compound; space group; case; theory; remark; result; measured
AuLi3Na2O4; No. 12; -; DFT (r2SCAN); -; calculated band gap 2.46 eV; -
Mg3HgO4; Pmmm; -; DFT (PBEsol); -; lowest optical phonon at the zone centre (negative if imaginary) -78.87 cm⁻¹; -
zinc-blende GeSi; -; As-P pair (As_Si–P_Si), ordered alloy phase; hybrid DFT (HSE06); "As_Si–P_Si(+1) can rearrange into a lower defect; As_Si–P_Si can rearrange into a lower defect"; net spin moment (charge +1) 1 μB; -
AgLa3Zn8; No. 160; -; DFT (r2SCAN); -; "field gradient Vzz (Ag) 0.08 ×10²¹ V/m²; field gradient's asymmetry (Ag) 0.00"; -
AuCu4Ni; No. 12; -; DFT (r2SCAN); -; states at the Fermi level 0.39 per eV per atom; -
Br4H2TmY; No. 187; -; r²SCAN+rVV10; 4f levels left out; "energy above hull 2 meV/atom; density 5.57 g/cm³"; -
monoclinic silver carbonate; -; interstitial Li, host decomposition products as atomic reservoirs; r²SCAN with HSE06 band edges; further charges may be stable; formation energy with Fermi level in mid gap 1.87 eV; -
AgCaFSe; No. 129; -; r²SCAN with spin–orbit coupling; -; "valence spin splitting 0.00 meV; valence spin splitting coefficient α 0.00 eV Å; conduction spin splitting 0.00 meV; conduction spin splitting coefficient α 0.00 eV Å"; -
Ag2F8HgSn; No. 10; -; DFT (r2SCAN); -; "hole mass (along b) 3.0 m_e; hole mass (along [101]) 8.7 m_e"; -
CuGaPdPt; No. 216; -; DFT (r2SCAN); -; "electrons per atom (filled shells, Ga 4s) 1.2; band centre from the Fermi level (filled shells, Ga 4s) -7.69 eV; electrons per atom (filled shells, Ga 4p) 2.3; band centre from the Fermi level (filled shells, Ga 4p) -4.51 eV"; -
portlandite (slaked lime); -; -; r²SCAN+rVV10; -; "gap slope with pressure 106 meV/GPa; calculated gap slope with log volume -4.19 eV; calculated least direct gap slope with log volume -4.19 eV; hydrostatic bulk modulus 39.6 GPa"; bulk modulus = 33 GPa
Zn3Al; Pmmm; -; DFT (r2SCAN); -; "absorption of a small sphere in water (400 to 700 nm) 6.4 μm²/μm³; absorption of a small sphere in water (700 to 1350 nm) 0.38 μm²/μm³"; -
BeSnCl4; Pmn21; -; r²SCAN+rVV10; -; "hole mass (along b) 0.60 m_e; hole mass (along c) 1.3 m_e; hole mass (along a) 2.1 m_e"; -
BaInNaP2; No. 119; -; HSEsol; -; net magnetic moment 0.00 μB/atom; -
La2CBr2; R-3m; -; hybrid DFT (HSE06); -; calculated band gap 1.08 eV; -
Cs2NaGdH4F2; I4/mmm; -; PBEsol, at the ground state's structure; -; estimated depth of Ce³⁺'s 5d level below the conduction band 0.82 eV; -